DFT results

At the HISS level, PdPt5Cu4 in P2/m shows a unit cell volume (Z = 1) of 139.0 Å³. According to r²SCAN, Ti4B2N in P2_1 has a unit cell volume (Z = 4) of 316.7 Å³. At the rev-vdW-DF2 level, TiTaSi2 in Immm shows a unit cell volume (8 atoms) of 122.2 Å³. According to HSE06+D3(BJ), Cd4Sb3AsBr4 in Cm has a unit cell volume of 707.1 Å³ and a number of atoms in the cell of 24.